{"formula": "HfMn3(10-10)", "sg": "#156", "xc": "RPBE", "remark": "on the HfMn2 side of (10−10), nearest to Mn", "activation barrier E_a for dissociating gaseous N2 on the surface, calculated with the RPBE functional [eV]": 0.04}